Simulation summary

| Compound | Symmetry | Method | Result |
|---|---|---|---|
| MnV₂O₅ | Cmcm, orthorhombic | r²SCAN+U with the gap of HSE06, with independent particles | extinction coefficient k of the film at 193 nm 0.52; real part of the film's complex refractive index at 193 nm 2.32 |
| Gd₂HfO₅ | Cmcm, orthorhombic | r²SCAN with the gap of HSE06, with independent particles | extinction coefficient k of the film at 193 nm 0.18; real part of the film's complex refractive index at 193 nm 2.56 |
| Sc3MgN | Pm-3m | r²SCAN, with independent particles | extinction coefficient k of the film at 193 nm 1.69; real part of the film's complex refractive index at 193 nm 1.13 |
| η-carbide-type Zr₃Zn₃O | - | r²SCAN, with independent particles | extinction coefficient k of the film at 193 nm 2.51; real part of the film's complex refractive index at 193 nm 1.29; film thickness required to reach an optical density of 3 at 193 nm 44 nm |
| BiZn₄Sb₇O₁₆ | P1, triclinic | r²SCAN+rVV10 with the gap of HSE06, with independent particles | extinction coefficient k of the film at 193 nm 1.13; real part of the film's complex refractive index at 193 nm 2.13 |
| HfPtBi | F4̄3m, cubic | r²SCAN+rVV10, with independent particles | extinction coefficient k of the film at 193 nm 2.88; real part of the film's complex refractive index at 193 nm 1.79; film thickness required to reach an optical density of 3 at 193 nm 37 nm |
| CuCrO2 | P63/mmc | r²SCAN+U with the gap of HSE06, with independent particles | extinction coefficient k of the film at 193 nm 1.32; real part of the film's complex refractive index at 193 nm 2.02 |
| HfCuSi | Pnma, orthorhombic | r²SCAN, with independent particles | extinction coefficient k of the film at 193 nm 2.34; real part of the film's complex refractive index at 193 nm 1.98; film thickness required to reach an optical density of 3 at 193 nm 45 nm |
| Fe3Co4Si | I4/mmm | r²SCAN, with independent particles | extinction coefficient k of the film at 193 nm 1.59; real part of the film's complex refractive index at 193 nm 1.70 |
| Sb₃AsO₆ | Pc, monoclinic | r²SCAN+rVV10 with the gap of HSE06, with independent particles | extinction coefficient k of the film at 193 nm 1.23; real part of the film's complex refractive index at 193 nm 2.40 |